Within r2SCAN+rVV10, As2BaSn2 in P63/mmc, hexagonal is found to have a total magnetic moment of 0.00 μB per formula unit.
rhenium hexafluoride (ReF6) in R-3, rhombohedral was studied in PBEsol+SOC (remark: another spin order may be lower), where its total magnetic moment equals 0.67 μB per formula unit.
K4PaPu3O12 in Im-3m was studied in r2SCAN+U, where its total magnetic moment equals 0.00 μB per formula unit.
Li2MgAl in F-43m was studied in r2SCAN meta-GGA, where its total magnetic moment equals 0.00 μB per formula unit.
Rb2Li2Lu2O5 in P3m1 was studied in r2SCANh, where its total magnetic moment equals 0.00 μB per formula unit.
Within r2SCAN meta-GGA, SrRu2S5 in Pmn21 is found to have a total magnetic moment of 0.00 μB per formula unit.
Ba3Bi2TeO9 in P-3m1 was studied in HSE06 hybrid DFT, where its total magnetic moment equals 0.00 μB per formula unit.
Within HSE06+D3, In2GeS in I-42d is found to have a total magnetic moment of 0.00 μB per formula unit.
Within r2SCAN meta-GGA, Cl3Cu2 in Imm2, orthorhombic is found to have a total magnetic moment of 1.0 μB per formula unit.
CuAg2Ni3O6 in C2/m was studied in OFR2 (remark: another spin order may be lower), where its total magnetic moment equals 2.83 μB per formula unit.
Within DFT (PBE), Fe3P4Ru3Sc in P-6m2, hexagonal is found to have a total magnetic moment of 0.00 μB per formula unit.
copper gallium oxide (CuGaO2) in P-6m2, hexagonal was studied in DFT-LDA, where its total magnetic moment equals 0.37 μB per formula unit.
Within DFT (PBEsol), CrFe4Pt18V in I4/mmm, tetragonal (remark: not the ground state) is found to have a total magnetic moment of 21.43 μB per formula unit.
Co4CuRu2 in R3m, rhombohedral was studied in optPBE-vdW (remark: another spin order may be lower), where its total magnetic moment equals 5.44 μB per formula unit.
Within r2SCAN+U, 2H-copper scandium oxide in P63/mmc, hexagonal is found to have a total magnetic moment of 0.00 μB per formula unit.
L21-AlNi2Ti was studied in HSEsol, where its total magnetic moment equals 0.61 μB per formula unit.
CaCd4O5 in P-6m2, hexagonal was studied in r2SCAN meta-GGA, where its total magnetic moment equals 0.00 μB per formula unit.
HgScV in I4mm, tetragonal was studied in DFT (PBE) (remark: not the ground state), where its total magnetic moment equals 0.69 μB per formula unit.
Mn2O14Si4Zn3 in C2/c, monoclinic was studied in r2SCAN+U, where its total magnetic moment equals 8.00 μB per formula unit.
Within r2SCAN meta-GGA, CaCeP2 in I41/amd, tetragonal is found to have a total magnetic moment of 0.00 μB per formula unit.
Within r2SCAN+rVV10, copper(III) fluoride (CuF3) in C2/m, monoclinic (remark: other calculations of this phase find no net moment) is found to have a total magnetic moment of 2.0 μB per formula unit.
Within r2SCAN+rVV10, PRhSe in P213, cubic is found to have a total magnetic moment of 0.00 μB per formula unit.
Co2MoPt3 in P-6m2, hexagonal was studied in HLE17 (remark: another spin order may be lower), where its total magnetic moment equals 3.99 μB per formula unit.
Within r2SCAN meta-GGA, FeMnNb2RuSi in P21/m, monoclinic is found to have a total magnetic moment of 0.00 μB per formula unit.
Ta2Ru3 in I4/mmm was studied in r2SCAN meta-GGA (remark: the magnetic order is undecided), where its total magnetic moment equals 0.48 μB per formula unit.
GaHf5Sn3 in P63/mcm, hexagonal was studied in r2SCAN meta-GGA, where its total magnetic moment equals 0.00 μB per formula unit.
Within r2SCAN+U, F7GaLiMn in P-1, triclinic is found to have a total magnetic moment of 0.00 μB per formula unit.
HgFeOF2 in I4122 was studied in r2SCAN+U, where its total magnetic moment equals 0.00 μB per formula unit.
Cs2Cd3SnAs4 in Cm was studied in r2SCAN+rVV10, where its total magnetic moment equals 0.00 μB per formula unit.
Within r2SCAN+U, Ba3Fe2O6 in R-3, rhombohedral is found to have a total magnetic moment of 0.00 μB per formula unit.
Within r2SCAN meta-GGA, Cu4La3Sn4 in Immm, orthorhombic is found to have a total magnetic moment of 0.00 μB per formula unit.
Within r2SCAN+SOC, CeFe2Zn3 in P6/mmm, hexagonal (remark: doubtful) is found to have a total magnetic moment of 0.01 μB per formula unit.